Simulation summary

tetragonal La₂Sb (space group I4/mmm), wavelength: 520, thickness: 10 by r2SCAN+rVV10, from the optical spectrum → plasma energy of the free electrons 3.06 eV
monoclinic GaTlCl₆ (space group C2) by GW (G₀W₀@HSE06) → onset of strong absorption (10 per μm) 5.210 eV, reflectance at 589 nm 9.092 %, refractive index at 589 nm 1.863, extinction coefficient at 589 nm 0.000, refractive index at 193 nm 2.080, extinction coefficient at 193 nm 0.452
LaCu5Al7 (space group Imm2) by r2SCAN → nearest neighbours (Cu–Al) 2.52 Å, nearest neighbours (Cu–Cu) 2.54 Å, nearest neighbours (Al–Al) 2.63 Å, nearest neighbours (La–Al) 3.04 Å
tetragonal YBa₂TlF₈ (space group I-4m2) by r2SCAN → energy above hull 61 meV/atom, cohesive energy 5.31 eV/atom, density 5.53 g/cm³, formation energy with spin-orbit coupling -3.851 eV/atom
tetragonal Ta₂CrO₆ (space group P4₂/mnm) by r2SCAN+U → states at the Fermi level 0.21 per eV per atom
orthorhombic Pd₃Ba₂Si₅ (space group Ibam) by r2SCAN → interband ε2 (0.5 eV) 98, interband ε2 (0.75 eV) 48, interband ε2 (1 eV) 26, interband ε2 (1.25 eV) 23, interband ε2 (1.5 eV) 16, interband ε2 (2 eV) 12
monoclinic AlLiS₂O₈ (space group C2/m) by PBEsol → theoretical band gap 5.76 eV
orthorhombic CrB₄ (space group Immm), +1.6% isotropic strain within the (001) plane by HSE06 → density of states within about 0.2 eV of the Fermi level 0.081 states/eV per atom, energy relative to the unstrained cell 7.889 meV/atom, mean in-plane stress, positive in tension 10.44 GPa
Ni5Pt2 (space group C2/c) by r2SCAN → log moment slope with log volume 0.72, hydrostatic bulk modulus 214 GPa
hexagonal Zr₄GeC₂Bi (space group P-6m2) by r2SCAN → field gradient Vzz (Ge) -21.1 ×10²¹ V/m², field gradient's asymmetry (Ge) 0.00, quadrupole coupling size (Ge) 100 MHz, highest NQR line (Ge) 16.7 MHz, field gradient Vzz (C) 0.15 ×10²¹ V/m², field gradient's asymmetry (C) 0.00
orthorhombic Ce₂Cs₂S₅ (space group Cmce) by r2SCAN+rVV10 → elastic constant (C44) 32.1 GPa, elastic constant (C55) 15.4 GPa, elastic constant (C66) 11.9 GPa
orthorhombic MnLi₅Cl₈ (space group Cmmm) by r2SCAN+U → mean electron mass 5.50 m_e
monoclinic C₁₁H₁₅N₃O₃ (space group P2₁) by r2SCAN+rVV10 → energy of formation -0.17 eV/atom
cubic ScNaFr₂F₆ (space group Fm-3m) by r2SCAN shifted to the HSE06 gap → refractive index at long wavelengths 1.56, electronic permittivity 2.42, refractive index at 589 nm 1.57, Abbe number 80, onset of direct absorption at 1 per μm 8.76 eV, theoretical onset above band gap 0.02 eV
monoclinic Ir₃Fe₉B₄ (space group Pm) by r2SCAN → energy of formation -0.19 eV/atom
Sc3PdGe3 (space group C2/m) by r2SCAN → elastic constant (C46) 5.4 GPa